Calculated properties

Formula; Method; Remark; Computed slab bandgap [eV]
amorphous SiO2/largely crystalline HfO2 with an oxide layer of 50% Be and 50% Zr; r2SCAN with HSE06's opening; a learned potential made the glass; 5.063
a-SiO₂/largely crystalline HfO₂ with a layer of (Te,Sr)O_x, Te:Sr = 75:25; r2SCAN with HSE06's opening; a learned potential made the glass; 4.127